Computed values

TlYSe2 [P63/mmc] by QSGW => minimum direct band gap (QSGW) 3.62 eV